{"compound": "LaCr2Si2C", "space_group": "P4/mmm", "method": "r2SCAN", "energy of formation [eV/atom]": -0.4}
{"compound": "PtSiSb", "space_group": "Pbca", "system": "at 600 K", "method": "r2SCAN", "median free path (heat carriers) [nm]": 55, "median speed (heat carriers) [km/s]": 2.4, "median lifetime (heat carriers) [ps]": 23}
{"compound": "chalcopyrite AgGaSe2", "space_group": "I-42d", "system": "Se on Ga's site", "method": "r2SCAN+rVV10 with HSE06 band edges", "unpaired electrons (charge +1)": 0.00, "unpaired electrons (charge 0)": 1, "unpaired electrons (charge -1)": 0.00, "unpaired electrons (charge -2)": 1}
{"compound": "CrNi8Ir2", "space_group": "C2/m, no. 12", "method": "r2SCAN", "states at the Fermi level per eV per atom of its element (Cr 3d)": 0.87, "states at the Fermi level per eV per atom of its element (Ni 3d)": 1.10, "states at the Fermi level per eV per atom of its element (Ir 5d)": 0.81}